Calculated properties

We ran r²SCAN shifted to the HSE06 gap on Rb2GaB5O10·4H2O (C2221) and found that its refractive index along the a axis at 589 nm is 1.49, its RI at 589 nm (along b) is 1.50 and its refractive index along the c axis at 589 nm is 1.52. We ran HSE06 on Cd2NiPaO6 (C2/m, #12) and found that its computed electronic band gap is 2.12 eV.